First-principles data

r2SCAN+rVV10 run on TlBaAsS4 (P21/m) finished: band centre from the valence band top (filled shells, As 4s) = -12.68 eV, electrons per atom (filled shells, As 4p) = 2.8, electrons per atom (filled shells, S 3p) = 4.7, band centre from the valence band top (filled shells, S 3p) = -1.70 eV
LDA run on BaMnAs (P4/nmm) finished: density of states within about 0.2 eV of the Fermi level = 0.710 states/eV per atom, spin polarisation near the Fermi level = -25.07 %, largest spin moment on one atom = 1.740 μB
r2SCAN run on La6RuPt3 (P21/c, monoclinic) finished: mean Bader charge (La) = 1.27 e, mean Bader charge (Ru) = -1.85 e, mean Bader charge (Pt) = -1.92 e
r2SCAN+rVV10 run on Pb(SeH)Br (C2/m, monoclinic) finished: hole mass (along b) = 0.60 m_e, hole mass (at 19° from the normal to the ab plane) = 0.87 m_e, hole mass (at 19° from a) = 2.9 m_e
PBEsol+DMFT run on Ba2V2Se2OF2 (I4/mmm, tetragonal), -0.75% uniaxial strain along [100] (remark: not the ground state) finished: theoretical band gap = 1.66 eV
r2SCAN run on scheelite-type EuVO4 finished: mean Bader charge (Eu) = 2.20 e, mean Bader charge (V) = 2.30 e, mean Bader charge (O) = -1.12 e
r2SCAN+U+rVV10 run on FeTeCl7 (P1, triclinic) finished: sizes of spin moments (with spin-orbit coupling, Fe) = 3.86 μB
r2SCAN+U+rVV10 run on Cu2TiF8 (C2/m, monoclinic) finished: energy above hull = 85 meV/atom, density = 4.19 g/cm³
WC run on CrB-type HfAl (Cmcm, orthorhombic) finished: density of states within about 0.2 eV of the Fermi level = 0.576 states/eV per atom, mean Fermi velocity = 4.672 10⁵ m/s
r2SCAN run on Ca2Ga2SiO6(OH)2 (I-42m, tetragonal) finished: shear modulus = 43.6 GPa, Young's modulus = 114 GPa, Poisson ratio = 0.30, density = 3.53 g/cm³, hydrostatic bulk modulus = 95.7 GPa, universal anisotropy index = 0.05
r2SCAN run on HfNb2AlC2 (P63/mmc) finished: resistivity times mean free path along worst axis = 62.0 ×10⁻¹⁶ Ω m²
r2SCAN+rVV10 run on Ag3BiSe4 (I-42m, tetragonal), (312) surface plane finished: surface energy = 0.33 J/m²
a learned potential run on amorphous Te0.58Si0.2Ge0.17As0.05 finished: density = 4.647 g/cm³, number density = 29.238 atoms/nm³, mean coordination = 2.812
r2SCAN + SOC run on Li3YBi2 (P-3m1, trigonal) (remark: The undoped crystal's own electrons and holes change the coefficient by 10 μV/K or more up to 10²⁰ per cm³ at 300 K, up to 10²⁰ at 600 K and up to 10²⁰ at 900 K, and the second set's often at heavier doping and lower temperature too. Those values, of which some even have their sign reversed, hang on the overlap, and on giving electrons and holes the same relaxation time. r2SCAN can close a real gap. HSE06 gives these bands no gap) finished: undoped Seebeck coefficient (300 K) = -18 μV/K, undoped Seebeck coefficient (600 K) = -25 μV/K, undoped Seebeck coefficient (900 K) = -24 μV/K
TPSS run on ScGaO3 (Pmn21, orthorhombic) (remark: doubtful: it includes the strain energy of another functional's geometry) finished: formation energy = -2.53 eV per atom
r2SCAN run on PuCuZnP2 (P3m1, trigonal) finished: sizes of spin moments (with spin-orbit coupling, Pu) = 4.54 μB
HSE06 run on EuZnIO6 (P312, trigonal) finished: theoretical band gap = 2.68 eV
r2SCAN run on BaPt3Al5 (Cmcm, orthorhombic) finished: plasma frequency = 4.27 eV, rms Fermi velocity = 6.16 ×10⁵ m/s, resistivity times mean free path = 18.2 ×10⁻¹⁶ Ω m², lowest plasma frequency = 2.23 eV, highest plasma frequency = 5.80 eV, resistivity times mean free path along best axis = 10.6 ×10⁻¹⁶ Ω m²
HSE06 + SOC run on SnGeO3 (P21/c), holes finished: highest power factor over relaxation time (300 K) = 7.4 ×10¹⁰ W/(m K² s), highest power factor over relaxation time (600 K) = 16 ×10¹⁰ W/(m K² s), highest power factor over relaxation time (900 K) = 22 ×10¹⁰ W/(m K² s)
r2SCAN+U run on Tl5U2Br12 (C2/m, monoclinic) finished: sizes of spin moments (with spin-orbit coupling, U) = 2.21 μB, net spin moment (with spin-orbit coupling) = 4.76 μB per formula unit
r2SCAN + SOC run on C6H8CaN2O8S2 (P-1, triclinic) finished: valence spin splitting = 0.00 meV, valence spin splitting coefficient α = 0.00 eV Å, conduction spin splitting = 0.00 meV, conduction spin splitting coefficient α = 0.00 eV Å
r2SCAN run on CuP2S6 (C2/c, monoclinic) finished: shear modulus = 13.9 GPa, Young's modulus = 36.0 GPa, Poisson ratio = 0.30, density = 2.75 g/cm³, hydrostatic bulk modulus = 29.9 GPa
rVV10 run on fluorite CdF2 finished: bulk modulus = 104 GPa; vs lab value: bulk modulus = 100.53 GPa (fluorite, 295 K, isothermal, ultrasonic pulse)
r2SCAN+rVV10 run on R-3m KLaO2(0001) on R-3m NiBr2(0001) finished: work of separation = 0.383 J/m², shortest distance across = 3.43 Å, interface dipole = -3.21 eV
r2SCAN run on LiNbO3 (Pnma) finished: bulk modulus = 116 GPa; vs lab value: LiNbO3 (R3c): bulk modulus = 112 GPa
HSE06 run on Ni2AgAl4 (R3m, rhombohedral), on the lattice of Ni2CuAl4 finished: theoretical band gap = 0.00 eV
HSE06 run on Si, Sn_{Si}-Li_{i} finished: binding energy (positive if they attract) (Fermi level at the valence band's top) = 0.06 eV, binding energy (positive if they attract) (Fermi level at mid-gap) = 0.06 eV, binding energy (positive if they attract) (Fermi level at the conduction band's bottom) = 0.06 eV, binding energy (positive if they attract) (between neutral defects) = 0.06 eV
r2SCAN run on Na2LiIrO4 (P2/m, monoclinic), at 300 K finished: cubic forces at classical thermal displacements percent of harmonic = 18, four phonon percent of heat carrying phonons scattering = 12, tunnelling percent of conductivity = 3
r2SCAN run on Na2HPO4 (P21/c, monoclinic) finished: strongest infrared line = 2665 cm-1, strongest infrared line's intensity = 2358 km/mol, total infrared intensity = 6678 km/mol, highest polar longitudinal frequency = 2772 cm-1
r2SCAN+rVV10 run on Pnma LaLuO3 (100) deposited on P4mm BaTiO3 (110) finished: work of separation = 2.72 J/m², shortest distance across = 1.98 Å, interface dipole = -0.49 eV
r2SCAN+rVV10 run on La4SbAs3 (Pmmm, orthorhombic) finished: shear modulus = 41.3 GPa, Young's modulus = 103 GPa, Poisson ratio = 0.24, density = 6.08 g/cm³, hydrostatic bulk modulus = 67.1 GPa, universal anisotropy index = 0.91
r2SCAN+U run on V2F7 (C2/c, monoclinic) finished: Neel temperature = 20 K, mean field temperature = 35 K, Curie Weiss temperature = 10 K, magnon bandwidth = 23 meV, fastest magnon speed = 2.8 km/s, slowest magnon speed = 1.2 km/s